Rh2ZnSi [Fm-3m, #225] | r2SCAN | colour CIELAB (L*): 72 | colour CIELAB (a*): 2 | colour CIELAB (b*): -5 | colour CIELAB (C*): 5